Computed values

crystal	space group	functional	result
Hf$_{3}$GeO$_{8}$	I-42m	HSE06	bulk modulus K at the HSE06 level 228 GPa; shear modulus (HSE06) 50 GPa; Young's modulus calculated with HSE06 140 GPa
BaPb$_{3}$O$_{4}$	P-62c	HSE06	bulk modulus K at the HSE06 level 29 GPa; shear modulus (HSE06) 16 GPa; Young's modulus calculated with HSE06 40 GPa
CdBeTe$_{2}$	Pna2$_{1}$	HSE06+D3	bulk modulus K at the HSE06 level 55 GPa; shear modulus (HSE06) 26 GPa; Young's modulus calculated with HSE06 66 GPa; Debye velocity 2.33 km/s; modulus of rigidity for the most compliant shear plane and direction 20.5 GPa